| compound | space group | functional | formation energy [eV per atom] |
|---|---|---|---|
| TaHf2AlB8 | #191 | PET-OMAD-S (machine-learned potential) | -0.71 |